Calculated properties

We ran HSE06 + spin-orbit coupling on electrons in Zn2SeS (R3m) and found that its Seebeck coefficient at 900 K (doping 1e+18 per cm³) is -415 μV/K, its Seebeck coefficient at 900 K (doping 1e+19 per cm³) is -225 μV/K and its Seebeck coefficient at 900 K (doping 1e+20 per cm³) is -80 μV/K.
When hole carriers in CuAu$_2$InO$_6$ (C2/c, no. 15) is calculated with r2SCAN + spin-orbit coupling (remark: The undoped crystal's own electrons and holes change the coefficient by 10 μV/K or more up to 10¹⁹ per cm³ at 600 K and up to 10²⁰ at 900 K, and the second set's often at heavier doping and lower temperature too. Those values, of which some even have their sign reversed, hang on the gap, and on giving electrons and holes the same relaxation time. r2SCAN usually makes a gap too narrow. HSE06 gives these bands a gap of 1.81 eV; The holes are so heavy that they may hop rather than move in bands, which the calculation assumes), the Seebeck coefficient at 900 K (doping 1e+18 per cm³) is -144 μV/K, the Seebeck coefficient at 900 K (doping 1e+19 per cm³) is -31 μV/K, the Seebeck coefficient at 900 K (doping 1e+20 per cm³) is 374 μV/K and the Seebeck coefficient at 900 K (doping 1e+21 per cm³) is 236 μV/K.
When CB electrons in Ba$_2$PdHfO$_6$ (Fm-3m, no. 225) is calculated with r2SCAN + spin-orbit coupling, the Seebeck coefficient at 900 K (doping 1e+18 per cm³) is -768 μV/K, the Seebeck coefficient at 900 K (doping 1e+19 per cm³) is -574 μV/K, the Seebeck coefficient at 900 K (doping 1e+20 per cm³) is -376 μV/K and the Seebeck coefficient at 900 K (doping 1e+21 per cm³) is -182 μV/K.
When hole carriers in Cd$_5$SeS$_4$ (R3m, no. 160) is calculated with HSE06 + spin-orbit coupling, the Seebeck coefficient at 900 K (doping 1e+18 per cm³) is 579 μV/K, the Seebeck coefficient at 900 K (doping 1e+19 per cm³) is 383 μV/K, the Seebeck coefficient at 900 K (doping 1e+20 per cm³) is 202 μV/K and the Seebeck coefficient at 900 K (doping 1e+21 per cm³) is 84 μV/K.
When hole carriers in La$_3$NS$_3$ (Pnma, no. 62) is calculated with HSE06 + spin-orbit coupling, the Seebeck coefficient at 900 K (doping 1e+18 per cm³) is 770 μV/K, the Seebeck coefficient at 900 K (doping 1e+19 per cm³) is 572 μV/K, the Seebeck coefficient at 900 K (doping 1e+20 per cm³) is 374 μV/K and the Seebeck coefficient at 900 K (doping 1e+21 per cm³) is 182 μV/K.
We ran r2SCAN + spin-orbit coupling on hole carriers in Na$_2$TiO$_3$ (C2/c, no. 15) and found that its Seebeck coefficient at 900 K (doping 1e+18 per cm³) is 860 μV/K, its Seebeck coefficient at 900 K (doping 1e+19 per cm³) is 662 μV/K, its Seebeck coefficient at 900 K (doping 1e+20 per cm³) is 464 μV/K and its Seebeck coefficient at 900 K (doping 1e+21 per cm³) is 270 μV/K.
When CB electrons in tetragonal potassium hexachlorostannate is calculated with r2SCAN + spin-orbit coupling, the Seebeck coefficient at 900 K (doping 1e+18 per cm³) is -577 μV/K, the Seebeck coefficient at 900 K (doping 1e+19 per cm³) is -380 μV/K and the Seebeck coefficient at 900 K (doping 1e+20 per cm³) is -193 μV/K.
When electrons in Mg5ZnO6 (C2/m) is calculated with HSE06 + spin-orbit coupling, the Seebeck coefficient at 900 K (doping 1e+18 per cm³) is -500 μV/K, the Seebeck coefficient at 900 K (doping 1e+19 per cm³) is -305 μV/K and the Seebeck coefficient at 900 K (doping 1e+20 per cm³) is -130 μV/K.
When electrons in Y(NO3)3 (P21/c) is calculated with r2SCAN + spin-orbit coupling, the Seebeck coefficient at 900 K (doping 1e+18 per cm³) is -741 μV/K, the Seebeck coefficient at 900 K (doping 1e+19 per cm³) is -543 μV/K, the Seebeck coefficient at 900 K (doping 1e+20 per cm³) is -345 μV/K and the Seebeck coefficient at 900 K (doping 1e+21 per cm³) is -150 μV/K.
When CB electrons in La$_4$O$_4$Se$_3$ (Amm2, no. 38) is calculated with r2SCAN + spin-orbit coupling, the Seebeck coefficient at 900 K (doping 1e+18 per cm³) is -659 μV/K, the Seebeck coefficient at 900 K (doping 1e+19 per cm³) is -461 μV/K, the Seebeck coefficient at 900 K (doping 1e+20 per cm³) is -269 μV/K and the Seebeck coefficient at 900 K (doping 1e+21 per cm³) is -96 μV/K.
When holes in BiTaF8 (P21/m) is calculated with r2SCAN + spin-orbit coupling (remark: The holes are so heavy that they may hop rather than move in bands, which the calculation assumes), the Seebeck coefficient at 900 K (doping 1e+18 per cm³) is 830 μV/K, the Seebeck coefficient at 900 K (doping 1e+19 per cm³) is 632 μV/K, the Seebeck coefficient at 900 K (doping 1e+20 per cm³) is 433 μV/K and the Seebeck coefficient at 900 K (doping 1e+21 per cm³) is 232 μV/K.
We ran HSE06 + spin-orbit coupling on hole carriers in scandium oxyfluoride (P2$_1$/c, no. 14) and found that its Seebeck coefficient at 900 K (doping 1e+18 per cm³) is 852 μV/K, its Seebeck coefficient at 900 K (doping 1e+19 per cm³) is 654 μV/K, its Seebeck coefficient at 900 K (doping 1e+20 per cm³) is 455 μV/K and its Seebeck coefficient at 900 K (doping 1e+21 per cm³) is 257 μV/K.
When CB electrons in CaCuAsO$_4$ (Imma, no. 74) is calculated with r2SCAN + spin-orbit coupling, the Seebeck coefficient at 900 K (doping 1e+18 per cm³) is -606 μV/K, the Seebeck coefficient at 900 K (doping 1e+19 per cm³) is -408 μV/K, the Seebeck coefficient at 900 K (doping 1e+20 per cm³) is -217 μV/K and the Seebeck coefficient at 900 K (doping 1e+21 per cm³) is -72 μV/K.
We ran HSE06 + spin-orbit coupling on hole carriers in alpha-germanium selenide and found that its Seebeck coefficient at 900 K (doping 1e+18 per cm³) is 698 μV/K, its Seebeck coefficient at 900 K (doping 1e+19 per cm³) is 507 μV/K, its Seebeck coefficient at 900 K (doping 1e+20 per cm³) is 312 μV/K and its Seebeck coefficient at 900 K (doping 1e+21 per cm³) is 132 μV/K.
We ran r2SCAN + spin-orbit coupling on hole carriers in half-Heusler LiAlSi (remark: The undoped crystal's own electrons and holes change the coefficient by 10 μV/K or more up to 10¹⁹ per cm³ at 600 K and up to 10²⁰ at 900 K, and the second set's often at heavier doping and lower temperature too. Those values hang on the gap, and on giving electrons and holes the same relaxation time. r2SCAN usually makes a gap too narrow. HSE06 gives these bands a gap of 0.47 eV) and found that its Seebeck coefficient at 900 K (doping 1e+18 per cm³) is 51 μV/K, its Seebeck coefficient at 900 K (doping 1e+19 per cm³) is 140 μV/K, its Seebeck coefficient at 900 K (doping 1e+20 per cm³) is 235 μV/K and its Seebeck coefficient at 900 K (doping 1e+21 per cm³) is 89 μV/K.
When holes in Ag3InGa2Se6 (I-4) is calculated with HSE06 + spin-orbit coupling, the Seebeck coefficient at 900 K (doping 1e+18 per cm³) is 651 μV/K, the Seebeck coefficient at 900 K (doping 1e+19 per cm³) is 456 μV/K, the Seebeck coefficient at 900 K (doping 1e+20 per cm³) is 267 μV/K and the Seebeck coefficient at 900 K (doping 1e+21 per cm³) is 114 μV/K.
When holes in BaSr2Hf2O7 (I4/mmm) is calculated with r2SCAN + spin-orbit coupling, the Seebeck coefficient at 900 K (doping 1e+18 per cm³) is 829 μV/K, the Seebeck coefficient at 900 K (doping 1e+19 per cm³) is 631 μV/K, the Seebeck coefficient at 900 K (doping 1e+20 per cm³) is 434 μV/K and the Seebeck coefficient at 900 K (doping 1e+21 per cm³) is 244 μV/K.
When holes in PbSb2O6 (P-31m) is calculated with HSE06 + spin-orbit coupling, the Seebeck coefficient at 900 K (doping 1e+18 per cm³) is 666 μV/K, the Seebeck coefficient at 900 K (doping 1e+19 per cm³) is 468 μV/K, the Seebeck coefficient at 900 K (doping 1e+20 per cm³) is 276 μV/K and the Seebeck coefficient at 900 K (doping 1e+21 per cm³) is 127 μV/K.
We ran r2SCAN + spin-orbit coupling on hole carriers in BiZnF$_5$ (C2/c, no. 15) and found that its Seebeck coefficient at 900 K (doping 1e+18 per cm³) is 775 μV/K, its Seebeck coefficient at 900 K (doping 1e+19 per cm³) is 577 μV/K, its Seebeck coefficient at 900 K (doping 1e+20 per cm³) is 378 μV/K and its Seebeck coefficient at 900 K (doping 1e+21 per cm³) is 179 μV/K.
We ran r2SCAN + spin-orbit coupling on holes in YAgTe2 (P-421m) (remark: The undoped crystal's own electrons and holes change the coefficient by 10 μV/K or more up to 10¹⁸ per cm³ at 900 K, and the second set's often at heavier doping and lower temperature too. Those values hang on the gap, and on giving electrons and holes the same relaxation time. r2SCAN usually makes a gap too narrow. HSE06 gives these bands a gap of 1.38 eV) and found that its Seebeck coefficient at 900 K (doping 1e+18 per cm³) is 610 μV/K, its Seebeck coefficient at 900 K (doping 1e+19 per cm³) is 431 μV/K, its Seebeck coefficient at 900 K (doping 1e+20 per cm³) is 245 μV/K and its Seebeck coefficient at 900 K (doping 1e+21 per cm³) is 113 μV/K.
We ran HSE06 + spin-orbit coupling on hole carriers in Li$_3$Sc(BO$_3$)$_2$ (P2$_1$/c, no. 14) and found that its Seebeck coefficient at 900 K (doping 1e+18 per cm³) is 827 μV/K, its Seebeck coefficient at 900 K (doping 1e+19 per cm³) is 629 μV/K, its Seebeck coefficient at 900 K (doping 1e+20 per cm³) is 430 μV/K and its Seebeck coefficient at 900 K (doping 1e+21 per cm³) is 233 μV/K.
When hole carriers in BaSrO$_2$ (P4/mmm, no. 123) is calculated with r2SCAN + spin-orbit coupling, the Seebeck coefficient at 900 K (doping 1e+18 per cm³) is 768 μV/K, the Seebeck coefficient at 900 K (doping 1e+19 per cm³) is 570 μV/K, the Seebeck coefficient at 900 K (doping 1e+20 per cm³) is 375 μV/K and the Seebeck coefficient at 900 K (doping 1e+21 per cm³) is 200 μV/K.
We ran HSE06 + spin-orbit coupling on positive charge carriers (holes) in Ca3AsBr3 (Pm-3m, cubic) and found that its Seebeck coefficient at 900 K (doping 1e+18 per cm³) is 621 μV/K, its Seebeck coefficient at 900 K (doping 1e+19 per cm³) is 424 μV/K, its Seebeck coefficient at 900 K (doping 1e+20 per cm³) is 237 μV/K and its Seebeck coefficient at 900 K (doping 1e+21 per cm³) is 106 μV/K.
We ran r2SCAN + spin-orbit coupling on holes in Li2CdSiS4 (Pmn21) and found that its Seebeck coefficient at 900 K (doping 1e+18 per cm³) is 748 μV/K, its Seebeck coefficient at 900 K (doping 1e+19 per cm³) is 550 μV/K, its Seebeck coefficient at 900 K (doping 1e+20 per cm³) is 352 μV/K and its Seebeck coefficient at 900 K (doping 1e+21 per cm³) is 162 μV/K.